DFT results

HSE06 predicts that ordered Mg0.5Cd0.5S [I-42d, #122] has an energy of formation of -1.15 eV per atom.
RPA@r2SCAN predicts that InTi2Si [P4/mmm, #123] has an energy of formation of -0.34 eV per atom.
MACE-MPA-0 (machine-learned potential) gives Ca2BiI [R-3m] an energy of formation of -1.20 eV per atom.
r2SCAN gives TiBi2 [Fddd] an energy of formation of -0.16 eV per atom.
r2SCAN predicts that Zn5Ag2Ru [I4/mmm, #139] has an energy of formation of -0.09 eV per atom.
LDA gives BiGaTe2 [R-3m, #166] an energy of formation of -0.21 eV per atom.
r2SCAN+D3(BJ) gives C12F8N4O2 [C2/m] an energy of formation of -0.53 eV per atom.
TM predicts that BaAuZnIn [R3m] (remark: doubtful: it includes the strain energy of another functional's geometry) has an energy of formation of -0.35 eV per atom.
PBEsol+D3(BJ) predicts that ordered Si0.5Ge0.5O2 [I-4m2, #119] has an energy of formation of -2.21 eV per atom.
SOGGA11 predicts that Au3Ni3Mo2 [Pmmn, #59] (remark: doubtful: it includes the strain energy of another functional's geometry) has an energy of formation of 0.18 eV per atom.
r2SCAN+rVV10 predicts that Cr2Te2Se [R-3m, #166] has an energy of formation of -0.53 eV per atom.
r2SCAN+U predicts that FeLaCaSbO6 [P1, #1] has an energy of formation of -2.62 eV per atom.
r2SCAN+rVV10 predicts that AuLi3O3 [P4_2/mnm, #136] has an energy of formation of -1.52 eV per atom.
r2SCAN gives Ga4Au5Cu [C2/m, #12] an energy of formation of -0.14 eV per atom.
r2SCAN gives MoV2GaO6 [R3, #146] an energy of formation of -2.25 eV per atom.
In the lab, RhSi (P213) shows a formation enthalpy of -122.17 kJ/mol. r2SCAN+rVV10 gives B31 RhSi an energy of formation of -0.85 eV per atom.